DFT results

Ni3Te4 in Fd-3m by r2SCAN → degree of spin polarisation at the Fermi energy -1 %
RbCoRu2O8 in C2/m by r²SCAN+U → degree of spin polarisation at the Fermi energy -100 %
ZrLaOSe2 in C2/m by r2SCAN → degree of spin polarisation at the Fermi energy -4 %
Ga3Mn4Hf2C3 in C2/c by r2SCAN → degree of spin polarisation at the Fermi energy -2 %